{"compound": "Ba2CrO5", "space_group": "I4mm", "method": "r2SCAN shifted to the HSE06 gap", "calculated optical absorption onset relative to Eg [eV]": 0.22, "direct absorption edge (α = 10 μm⁻¹) [eV]": 3.44, "direct contribution to the absorption coefficient at 589 nm [per μm]": 0.00, "theoretical maximum power conversion efficiency of a 0.5 μm thick solar cell from direct absorption [%]": 6.6}
{"compound": "zirconia", "space_group": "P42/nmc, #137", "system": "Rh_Zr", "method": "DD-RSH-CAM", "remark": "further charges may be stable", "zero-phonon line (ZPL) for electron capture at q = 0 [eV]": 3.89, "relaxation energy for electron capture in charge state 0 [eV]": 0.99, "average phonon energy for electron capture in charge state 0 [meV]": 80, "lower bound on the electron–phonon coupling strength (Huang–Rhys S) for electron capture at defect charge 0": 12.3, "classical barrier height Eb for radiationless electron capture at defect charge 0 [eV]": 2.11, "luminescence peak if a centre of charge 0 captures an electron radiatively [eV]": 2.90}
{"compound": "Ca2PdGa5", "space_group": "Cmcm", "method": "DFT (r2SCAN)", "average volume of calcium atoms by Bader partitioning [Å^3]": 14.1, "average volume of palladium atoms by Bader partitioning [Å^3]": 28.4, "average volume of gallium atoms by Bader partitioning [Å^3]": 20.8}
{"compound": "CoCrIr6", "space_group": "P-6m2, #187", "method": "DFT (r2SCAN)", "Cr 3d partial density of states at the Fermi level per eV per Cr atom": 0.81, "Co 3d partial density of states at the Fermi level per eV per Co atom": 1.09, "Ir 5d partial density of states at the Fermi level per eV per Ir atom": 0.61}
{"compound": "Mg2ZnIn8", "space_group": "P4/mmm", "method": "DFT (r2SCAN)", "DOS at EF [per eV per atom]": 0.39}
{"compound": "BaHfO8V2", "space_group": "P-3m1, #164", "system": "holes", "method": "r2SCAN + spin-orbit coupling", "Seebeck coefficient (1e+18 cm⁻³ doping, 600 K) [μV/K]": 738, "Seebeck coefficient (1e+19 cm⁻³ doping, 600 K) [μV/K]": 540, "Seebeck coefficient (1e+20 cm⁻³ doping, 600 K) [μV/K]": 344, "Seebeck coefficient (1e+21 cm⁻³ doping, 600 K) [μV/K]": 170}
{"compound": "L-LiO8Ta3", "system": "holes", "method": "HSE06 + spin-orbit coupling", "Seebeck coefficient (1e+18 cm⁻³ doping, 900 K) [μV/K]": 810, "Seebeck coefficient (1e+19 cm⁻³ doping, 900 K) [μV/K]": 611, "Seebeck coefficient (1e+20 cm⁻³ doping, 900 K) [μV/K]": 413, "Seebeck coefficient (1e+21 cm⁻³ doping, 900 K) [μV/K]": 221}
{"compound": "AuCe2Ni3Sn4", "space_group": "P-4m2, #115", "method": "DFT (r2SCAN)", "volume [A^3/atom]": 21}
{"compound": "AlCa2FO9Si2Ti", "space_group": "P-1, #2", "method": "DFT (r2SCAN)", "energy above the ground-state hull [meV atom⁻¹]": 3, "cohesive energy of the solid [eV/atom]": 6.39, "ρ_calc [g/cm^3]": 3.49}
{"compound": "Na4O8Pd3Rh", "space_group": "C2/m, #12", "method": "DFT (r2SCAN)", "local magnetic moment on Rh [μB]": 0.47}
{"compound": "AlPtZr", "space_group": "P-62c, #190", "method": "DFT (r2SCAN)", "volume [A^3/atom]": 18}
{"compound": "Be3Cd2S4Se2Zn", "space_group": "P1, #1", "method": "PET-OMAD-S (machine-learned potential)", "formation energy per atom [eV/atom]": -0.8}